{"formula": "Ta2VN3", "sg": "P-62c", "xc": "HSE06", "remark": "doubtful: it includes the strain energy of another functional's geometry", "formation energy [eV per atom]": -1.20}
{"formula": "KInS2", "sg": "R-3m", "xc": "SOGGA", "formation energy [eV per atom]": -0.91}
{"formula": "K2NaHgF6", "sg": "P21/c", "xc": "r²SCAN", "formation energy [eV per atom]": -2.34}
{"formula": "NaBiHgF6", "sg": "P3", "xc": "r²SCAN", "formation energy [eV per atom]": -2.39}
{"formula": "CsTl2MgF5", "sg": "Immm", "xc": "r²SCAN", "formation energy [eV per atom]": -2.78}
{"formula": "beta-MgMoO4", "sg": "C2/m", "experiment": "formation enthalpy = -329.9 kcal/mol (298 K)", "xc": "B3LYP", "formation energy [eV per atom]": -2.55}
{"formula": "Cs2PoI6", "sg": "I4/m", "xc": "optB88-vdW", "formation energy [eV per atom]": -1.26}
{"formula": "C16H14IN5", "sg": "P2_1", "xc": "r²SCAN+rVV10", "formation energy [eV per atom]": 0.05}
{"formula": "Al2NbVTe6", "sg": "P-1", "xc": "r²SCAN+rVV10", "formation energy [eV per atom]": -0.50}
{"formula": "Sr2P4O12·6H2O", "sg": "P-1", "experiment": "Sr(H2PO4)2(H2O) (phase not stated): formation enthalpy = -819.4 kcal/mol (298 K)", "xc": "r²SCAN", "formation energy [eV per atom]": -1.89}
{"formula": "SnSeS", "sg": "P-3m1", "xc": "r²SCAN+rVV10", "formation energy [eV per atom]": -0.47}
{"formula": "Cd3Hg2S2Se3", "sg": "R3m", "xc": "LDA", "remark": "doubtful: it includes the strain energy of another functional's geometry", "formation energy [eV per atom]": -0.43}
{"formula": "Ba2ZnGe", "sg": "Amm2", "xc": "MS2", "formation energy [eV per atom]": -0.36}
{"formula": "K2AuCuSe2", "sg": "C2/m", "xc": "r²SCAN", "formation energy [eV per atom]": -0.84}
{"formula": "Zr2Cu2In", "sg": "P4_2/mnm", "xc": "r²SCAN", "formation energy [eV per atom]": -0.34}
{"formula": "BaRhZn2", "sg": "R3m", "xc": "r²SCAN", "formation energy [eV per atom]": -0.38}
{"formula": "ZnAl4P4S", "sg": "R3m", "xc": "HSE06", "formation energy [eV per atom]": -0.78}
{"formula": "Be3Hg2SSe4", "sg": "R3m", "xc": "HSE06", "formation energy [eV per atom]": -0.57}
{"formula": "Zr2CoAs2", "sg": "P6_3/mmc", "xc": "LDA", "formation energy [eV per atom]": -1.05}
{"formula": "Y2MnSi", "sg": "Amm2", "xc": "r²SCAN", "formation energy [eV per atom]": -0.52}
{"formula": "Ti13Nb4O4N15", "sg": "P-3m1", "xc": "GGA-PBEsol", "formation energy [eV per atom]": -1.94}
{"formula": "Fe3Au", "sg": "P4/mmm", "xc": "r²SCAN", "formation energy [eV per atom]": 0.07}
{"formula": "Rb3Cd2PdF9", "sg": "P-3m1", "xc": "r²SCAN", "formation energy [eV per atom]": -2.51}
{"formula": "Li3Ti4O8", "sg": "R-3m", "xc": "r²SCAN", "formation energy [eV per atom]": -2.93}
{"formula": "ZrPt2SSe5", "sg": "P3m1", "xc": "SevenNet-0 (machine-learned potential)", "remark": "doubtful: it includes the strain energy of another functional's geometry", "formation energy [eV per atom]": -0.72}
{"formula": "Ti3AgZn4", "sg": "Pmmm", "xc": "r²SCAN", "formation energy [eV per atom]": -0.14}
{"formula": "Ba2MgIr4Ge4", "sg": "Cmcm", "xc": "r²SCAN", "formation energy [eV per atom]": -0.68}
{"formula": "Ca2Mg2Bi3", "sg": "C2/m", "xc": "r²SCAN+rVV10", "formation energy [eV per atom]": -0.74}
{"formula": "Li2MnO2", "sg": "P-3m1", "xc": "r²SCAN+U", "formation energy [eV per atom]": -2.00}
{"formula": "GaSi2P", "sg": "R3m", "xc": "r²SCAN", "formation energy [eV per atom]": -0.24}
{"formula": "Nb4Ir5In", "sg": "P4/mmm", "xc": "r²SCAN", "formation energy [eV per atom]": -0.52}
{"formula": "TaSb2", "sg": "C2/m", "xc": "r²SCAN", "formation energy [eV per atom]": -0.18}